Q: What does WC give for trigonal YFe₂S₆ (P3̄1m)?
A: The net moment per formula unit is 0.00 μB.

Task: estimate the r2SCAN result for tetragonal KPd₂P (P4/nmm).
Answer: net moment per formula unit 0.00 μB

Q: What does r2SCAN give for orthorhombic NiTh₂N₃ (Immm) (remark: the magnetic order is undecided)?
A: The net moment per formula unit is 0.00 μB.

Task: estimate the r2SCAN result for tetragonal GaSn₂Br₄Cl (I4/mcm).
Answer: net moment per formula unit 0.00 μB

Task: estimate the vdW-DF-cx result for orthorhombic Co₃Pd (Immm) (remark: another spin order may be lower).
Answer: net moment per formula unit 5.53 μB

Task: estimate the r2SCAN result for monoclinic Lu₂O₂(O₂) (C2/m).
Answer: net moment per formula unit 0.00 μB

Task: estimate the r2SCAN result for rhombohedral Mn₁₁Pt₂₉ (R3̄m).
Answer: net moment per formula unit 32.65 μB

Q: What does r2SCAN+rVV10 give for monoclinic TlCu₃Se₂ (C2/m)?
A: The net moment per formula unit is 0.00 μB.

Task: estimate the r2SCAN result for hexagonal HfTi₃ (P6₃/mmc).
Answer: net moment per formula unit 0.00 μB

Task: estimate the r2SCAN result for ScIr3B2 (P6/mmm) (remark: the magnetic order is undecided).
Answer: net moment per formula unit 0.00 μB

Task: estimate the r2SCAN+D3(BJ) result for orthorhombic Rb₂TiF₅ (Immm) (remark: other calculations of this phase find no net moment).
Answer: net moment per formula unit 1.00 μB

Q: What does r2SCAN give for rhombohedral NaLuTe₂ (R3̄m)?
A: The net moment per formula unit is 0.00 μB.

Task: estimate the r2SCAN+rVV10 result for orthorhombic CuGaP (Pmm2).
Answer: net moment per formula unit 0.00 μB

Task: estimate the r2SCAN+rVV10 result for monoclinic GaMoSbSe₅ (P2₁/c).
Answer: net moment per formula unit 0.00 μB

Q: What does r2SCAN+U give for Li5V3O8 (C2/c) (remark: the magnetic order is undecided)?
A: The net moment per formula unit is 0.00 μB.

Q: What does r2SCANh give for orthorhombic trisodium orthovanadate (Na₃VO₄) (Pmn2₁)?
A: The net moment per formula unit is 0.00 μB.

Task: estimate the r2SCAN result for tetragonal Nb₃Ir (P4/mmm).
Answer: net moment per formula unit 0.00 μB

Q: What does r2SCAN give for rhombohedral AlRh(BO₃)₂ (R3̄)?
A: The net moment per formula unit is 0.00 μB.

Task: estimate the r2SCAN result for trigonal NaTiWCo₂As₃ (P3m1).
Answer: net moment per formula unit 0.00 μB

Q: What does PBE give for orthorhombic La₅Fe₄Ni₂Zn₁₁ (Cmmm) (remark: another spin order may be lower)?
A: The net moment per formula unit is 6.36 μB.

Q: What does r2SCAN give for orthorhombic Ir₃WO₈ (Immm)?
A: The net moment per formula unit is 1.16 μB.

Task: estimate the r2SCAN+rVV10 result for AgScP2S6 (P-31c).
Answer: net moment per formula unit 0.00 μB

Task: estimate the r2SCAN result for AuNi3 (Pm-3m) (remark: another spin order may be lower).
Answer: net moment per formula unit 2.14 μB

Task: estimate the optB86b-vdW result for orthorhombic stannous telluride (SnTe) (Cmcm).
Answer: net moment per formula unit 0.00 μB

Task: estimate the PBEsol result for rhombohedral Ru₄Co₃ (R3̄m).
Answer: net moment per formula unit 2.45 μB

Q: What does r2SCAN+rVV10 give for cubic CsInCl₃ (Fm3̄m)?
A: The net moment per formula unit is 0.00 μB.

Q: What does r2SCAN give for BaFeZnP2 (P4/nmm)?
A: The net moment per formula unit is 0.00 μB.

Q: What does r2SCAN give for Mn4Rh5As (P4/m)?
A: The net moment per formula unit is 18.47 μB.

Task: estimate the PBE result for orthorhombic Ni₄Cu₃Al₁₁ (Amm2).
Answer: net moment per formula unit 0.00 μB

Task: estimate the PBEsol result for cubic CsMnC₃N₃ (Fm3̄m).
Answer: net moment per formula unit 1.00 μB

Q: What does HSE06 give for monoclinic Ba₂MnIF₅ (C2/m)?
A: The net moment per formula unit is 0.00 μB.

Task: estimate the HSE06 result for NaLi3CaGd4Mg3Si4O16F8 (C2) (remark: the magnetic order is undecided).
Answer: net moment per formula unit 0.00 μB